First-principles data

formula & space group & case & functional & remark & formation energy with Fermi level at valence band top (charge +1) [eV] \\
\hline
α-PbO2 & Pbcn & F on O's site, in equilibrium with the phases into which the crystal would decompose & r²SCAN with HSE06 band edges & further charges may be stable; Its formation energy is below zero at every Fermi level, so either the crystal takes up this defect in bulk, or a competing phase that would limit it isn't listed & -1.54 \\